Calculated properties

tetragonal AlIn2P3 (space group I-4m2), electrons in the conduction band by r2SCAN with spin–orbit coupling => peak thermoelectric power factor per relaxation time at 300 K 14 ×10¹⁰ W/(m K² s), peak thermoelectric power factor per relaxation time at 600 K 45 ×10¹⁰ W/(m K² s), peak thermoelectric power factor per relaxation time at 900 K 90 ×10¹⁰ W/(m K² s)
tetragonal Al5AgTe8 (space group P-42m), holes by r2SCAN with spin–orbit coupling (remark: The undoped crystal's own electrons and holes change the coefficient by 10 μV/K or more up to 10¹⁸ per cm³ at 900 K, and the second set's often at heavier doping and lower temperature too. Those values hang on the gap, and on giving electrons and holes the same relaxation time. r2SCAN usually makes a gap too narrow. HSE06 gives these bands a gap of 1.63 eV) => peak thermoelectric power factor per relaxation time at 300 K 19 ×10¹⁰ W/(m K² s), peak thermoelectric power factor per relaxation time at 600 K 40 ×10¹⁰ W/(m K² s), peak thermoelectric power factor per relaxation time at 900 K 55 ×10¹⁰ W/(m K² s)
tetragonal AlAgSiO4 (space group I-4), electrons in the conduction band by HSE06 with spin–orbit coupling => peak thermoelectric power factor per relaxation time at 300 K 2.8 ×10¹⁰ W/(m K² s), peak thermoelectric power factor per relaxation time at 600 K 7.9 ×10¹⁰ W/(m K² s), peak thermoelectric power factor per relaxation time at 900 K 14 ×10¹⁰ W/(m K² s)
cubic Zn3CdSe4 (space group P-43m), electrons in the conduction band by HSE06 with spin–orbit coupling => peak thermoelectric power factor per relaxation time at 300 K 1.4 ×10¹⁰ W/(m K² s), peak thermoelectric power factor per relaxation time at 600 K 3.9 ×10¹⁰ W/(m K² s), peak thermoelectric power factor per relaxation time at 900 K 7.1 ×10¹⁰ W/(m K² s)
Cd2ZnSe3 (space group Imm2), holes by HSE06 with spin–orbit coupling => (PF/τ)_max (600 K, abs(S) ≥ 100 μV/K) 23 ×10¹⁰ W/(m K² s)
langasite-type catangasite, holes by HSE06 with spin–orbit coupling (remark: The holes are so heavy that they may hop rather than move in bands, which the calculation assumes) => peak thermoelectric power factor per relaxation time at 300 K 16 ×10¹⁰ W/(m K² s), peak thermoelectric power factor per relaxation time at 600 K 16 ×10¹⁰ W/(m K² s), peak thermoelectric power factor per relaxation time at 900 K 15 ×10¹⁰ W/(m K² s)
rhombohedral YLiS2 (space group R-3m), holes by HSE06 with spin–orbit coupling => peak thermoelectric power factor per relaxation time at 300 K 8.8 ×10¹⁰ W/(m K² s), peak thermoelectric power factor per relaxation time at 600 K 26 ×10¹⁰ W/(m K² s), peak thermoelectric power factor per relaxation time at 900 K 51 ×10¹⁰ W/(m K² s)
tetragonal SnHgRb2Te4 (space group I-42m), electrons in the conduction band by r2SCAN with spin–orbit coupling (remark: The undoped crystal's own electrons and holes change the coefficient by 10 μV/K or more up to 10¹⁸ per cm³ at 900 K, and the second set's often at heavier doping and lower temperature too. Those values hang on the gap, and on giving electrons and holes the same relaxation time. r2SCAN usually makes a gap too narrow. HSE06 gives these bands a gap of 1.00 eV) => peak thermoelectric power factor per relaxation time at 300 K 5.8 ×10¹⁰ W/(m K² s), peak thermoelectric power factor per relaxation time at 600 K 17 ×10¹⁰ W/(m K² s), peak thermoelectric power factor per relaxation time at 900 K 24 ×10¹⁰ W/(m K² s)
triclinic As2Te2S (space group P-1), holes by r2SCAN with spin–orbit coupling (remark: The undoped crystal's own electrons and holes change the coefficient by 10 μV/K or more up to 10¹⁹ per cm³ at 600 K and up to 10²⁰ at 900 K, and the second set's often at heavier doping and lower temperature too. Those values, of which some even have their sign reversed, hang on the gap, and on giving electrons and holes the same relaxation time. r2SCAN usually makes a gap too narrow. HSE06 gives these bands a gap of 0.74 eV) => peak thermoelectric power factor per relaxation time at 300 K 6.2 ×10¹⁰ W/(m K² s), peak thermoelectric power factor per relaxation time at 600 K 14 ×10¹⁰ W/(m K² s), peak thermoelectric power factor per relaxation time at 900 K 21 ×10¹⁰ W/(m K² s)
monoclinic AlKP4O12 (space group C2/m), electrons in the conduction band by r2SCAN with spin–orbit coupling => peak thermoelectric power factor per relaxation time at 300 K 3.0 ×10¹⁰ W/(m K² s), peak thermoelectric power factor per relaxation time at 600 K 8.7 ×10¹⁰ W/(m K² s), peak thermoelectric power factor per relaxation time at 900 K 15 ×10¹⁰ W/(m K² s)
monoclinic SnPdSe4 (space group C2/m), holes by r2SCAN with spin–orbit coupling (remark: The undoped crystal's own electrons and holes change the coefficient by 10 μV/K or more up to 10¹⁹ per cm³ at 300 K, up to 10¹⁹ at 600 K and up to 10²⁰ at 900 K, and the second set's often at heavier doping and lower temperature too. Those values, of which some even have their sign reversed, hang on the gap, and on giving electrons and holes the same relaxation time. r2SCAN usually makes a gap too narrow. HSE06 gives these bands a gap of 0.32 eV) => peak thermoelectric power factor per relaxation time at 300 K 2.7 ×10¹⁰ W/(m K² s), peak thermoelectric power factor per relaxation time at 600 K 7.3 ×10¹⁰ W/(m K² s), peak thermoelectric power factor per relaxation time at 900 K 15 ×10¹⁰ W/(m K² s)
tetragonal PZT 75/25 (space group I4mm), holes by r2SCAN with spin–orbit coupling => peak thermoelectric power factor per relaxation time at 300 K 7.1 ×10¹⁰ W/(m K² s), peak thermoelectric power factor per relaxation time at 600 K 18 ×10¹⁰ W/(m K² s), peak thermoelectric power factor per relaxation time at 900 K 31 ×10¹⁰ W/(m K² s)
monoclinic CuBaSi2P3 (space group P21/m), holes by HSE06 with spin–orbit coupling => (PF/τ)_max (300 K, abs(S) ≥ 100 μV/K) 5.3 ×10¹⁰ W/(m K² s)
ullmannite-type IrSbSe (space group P213), electrons in the conduction band by r2SCAN with spin–orbit coupling (remark: The undoped crystal's own electrons and holes change the coefficient by 10 μV/K or more up to 10¹⁸ per cm³ at 900 K, and the second set's often at heavier doping and lower temperature too. Those values hang on the gap, and on giving electrons and holes the same relaxation time. r2SCAN usually makes a gap too narrow. HSE06 gives these bands a gap of 1.82 eV) => peak thermoelectric power factor per relaxation time at 300 K 26 ×10¹⁰ W/(m K² s), peak thermoelectric power factor per relaxation time at 600 K 65 ×10¹⁰ W/(m K² s), peak thermoelectric power factor per relaxation time at 900 K 92 ×10¹⁰ W/(m K² s)
orthorhombic TiInCuS4 (space group Imma), holes by HSE06 with spin–orbit coupling => peak thermoelectric power factor per relaxation time at 300 K 18 ×10¹⁰ W/(m K² s), peak thermoelectric power factor per relaxation time at 600 K 44 ×10¹⁰ W/(m K² s), peak thermoelectric power factor per relaxation time at 900 K 62 ×10¹⁰ W/(m K² s)
triclinic Tl2SiSe3 (space group P-1), holes by r2SCAN with spin–orbit coupling => (PF/τ)_max (300 K, abs(S) ≥ 100 μV/K) 11 ×10¹⁰ W/(m K² s)
orthorhombic GaBF4 (space group Pnma), electrons in the conduction band by r2SCAN with spin–orbit coupling => peak thermoelectric power factor per relaxation time at 300 K 7.8 ×10¹⁰ W/(m K² s), peak thermoelectric power factor per relaxation time at 600 K 24 ×10¹⁰ W/(m K² s), peak thermoelectric power factor per relaxation time at 900 K 39 ×10¹⁰ W/(m K² s)
trigonal indium tellurate (space group P321), electrons in the conduction band by r2SCAN with spin–orbit coupling => peak thermoelectric power factor per relaxation time at 300 K 2.0 ×10¹⁰ W/(m K² s), peak thermoelectric power factor per relaxation time at 600 K 5.6 ×10¹⁰ W/(m K² s), peak thermoelectric power factor per relaxation time at 900 K 10 ×10¹⁰ W/(m K² s)
monoclinic IrAsP (space group P21/c), holes by r2SCAN with spin–orbit coupling (remark: The undoped crystal's own electrons and holes change the coefficient by 10 μV/K or more up to 10¹⁸ per cm³ at 900 K, and the second set's often at heavier doping and lower temperature too. Those values hang on the gap, and on giving electrons and holes the same relaxation time. r2SCAN usually makes a gap too narrow. HSE06 gives these bands a gap of 1.30 eV) => (PF/τ)_max (300 K, abs(S) ≥ 100 μV/K) 8.3 ×10¹⁰ W/(m K² s)
Ga4SnO7 (space group Pmn21), holes by r2SCAN with spin–orbit coupling => peak thermoelectric power factor per relaxation time at 300 K 12 ×10¹⁰ W/(m K² s), peak thermoelectric power factor per relaxation time at 600 K 20 ×10¹⁰ W/(m K² s), peak thermoelectric power factor per relaxation time at 900 K 21 ×10¹⁰ W/(m K² s)
monoclinic strontium metagermanate (space group C2/c), electrons in the conduction band by r2SCAN with spin–orbit coupling => peak thermoelectric power factor per relaxation time at 300 K 2.7 ×10¹⁰ W/(m K² s), peak thermoelectric power factor per relaxation time at 600 K 7.4 ×10¹⁰ W/(m K² s), peak thermoelectric power factor per relaxation time at 900 K 13 ×10¹⁰ W/(m K² s)
trigonal PdBiSbO6 (space group P312), electrons in the conduction band by HSE06 with spin–orbit coupling => peak thermoelectric power factor per relaxation time at 300 K 3.0 ×10¹⁰ W/(m K² s), peak thermoelectric power factor per relaxation time at 600 K 13 ×10¹⁰ W/(m K² s), peak thermoelectric power factor per relaxation time at 900 K 25 ×10¹⁰ W/(m K² s)
AgTaO3 (space group R3c), holes by HSE06 with spin–orbit coupling => peak thermoelectric power factor per relaxation time at 300 K 28 ×10¹⁰ W/(m K² s), peak thermoelectric power factor per relaxation time at 600 K 34 ×10¹⁰ W/(m K² s), peak thermoelectric power factor per relaxation time at 900 K 33 ×10¹⁰ W/(m K² s)
trigonal Ag2SrS2 (space group P-3m1), holes by r2SCAN with spin–orbit coupling => peak thermoelectric power factor per relaxation time at 300 K 18 ×10¹⁰ W/(m K² s), peak thermoelectric power factor per relaxation time at 600 K 48 ×10¹⁰ W/(m K² s), peak thermoelectric power factor per relaxation time at 900 K 74 ×10¹⁰ W/(m K² s)